Simulation summary

* Ti3V3Mo2WCo3 in Imm2: SevenNet-0 (machine-learned potential) cell volume V (24 atoms) 334.6 Å³
* zinc blende BeS: BEEF-vdW cell volume V 116.6 Å³, number of atoms in the cell 8, volume per atom 14.57 Å³